AgMg3Sr4 (P4/mmm) was studied in DFT (r2SCAN), where its real part of the relative permittivity at 633 nm equals -1.1 and its imaginary part of the dielectric function at 633 nm equals 10.
PtPdIr (P3m1) was studied in DFT (r2SCAN), where its real part of the relative permittivity at 633 nm equals -26 and its imaginary part of the dielectric function at 633 nm equals 22.
GaIn4Ag2 (C2/m) was studied in DFT (r2SCAN), where its real part of the relative permittivity at 633 nm equals -30 and its imaginary part of the dielectric function at 633 nm equals 22.
CuPt2SrSi2 (P-3m1) was studied in DFT (r2SCAN), where its real part of the relative permittivity at 633 nm equals -3.1 and its imaginary part of the dielectric function at 633 nm equals 7.6.
AlPt12Zr3 (P4/mmm) was studied in DFT (r2SCAN), where its real part of the relative permittivity at 633 nm equals 10 and its imaginary part of the dielectric function at 633 nm equals 39.
Sn3Au6Sr2 (P-62m) was studied in DFT (r2SCAN), where its real part of the relative permittivity at 633 nm equals -6.8 and its imaginary part of the dielectric function at 633 nm equals 18.
Cu4ZrMg3 (R-3m) was studied in DFT (r2SCAN), where its real part of the relative permittivity at 633 nm equals -7.1 and its imaginary part of the dielectric function at 633 nm equals 14.
Within DFT (r2SCAN), AgPt7 (Fm-3m) is found to have a real part of the relative permittivity at 633 nm of -22 and an imaginary part of the dielectric function at 633 nm of 19.
Within DFT (r2SCAN), Y3PdGa3Si2 (P-62m) is found to have a real part of the relative permittivity at 633 nm of 5.4 and an imaginary part of the dielectric function at 633 nm of 23.
Within DFT (r2SCAN), IrTi3N (Cmcm) is found to have a real part of the relative permittivity at 633 nm of 4.1 and an imaginary part of the dielectric function at 633 nm of 21.
Zn2Cu2Ba (C2/c) was studied in DFT (r2SCAN), where its real part of the relative permittivity at 633 nm equals -7.8 and its imaginary part of the dielectric function at 633 nm equals 12.
Pd3Li4Si (R32) was studied in DFT (r2SCAN), where its real part of the relative permittivity at 633 nm equals -3.6 and its imaginary part of the dielectric function at 633 nm equals 13.
Within DFT (r2SCAN), InCuPtPd (F-43m) is found to have a real part of the relative permittivity at 633 nm of -7.8 and an imaginary part of the dielectric function at 633 nm of 11.
Within DFT (r2SCAN), CrZrAs (P-62m) is found to have a real part of the relative permittivity at 633 nm of 9.3 and an imaginary part of the dielectric function at 633 nm of 22.
Within DFT (r2SCAN), AlAg2Mg (Fm-3m) is found to have a real part of the relative permittivity at 633 nm of 5.7 and an imaginary part of the dielectric function at 633 nm of 29.
ZnCo4Zr (F-43m) was studied in DFT (r2SCAN), where its real part of the relative permittivity at 633 nm equals -3.4 and its imaginary part of the dielectric function at 633 nm equals 25.